Calculations on Nb6Fe7 [R-3m] with GGA-PBEsol (remark: the magnetic order is undecided) yield a magnetic moment per formula unit of 0.00 μB.